- Se4 Sn1 Ti1 (space group C2/m, #12): r2SCAN+rVV10 theoretical fundamental gap including spin–orbit effects 0.00 eV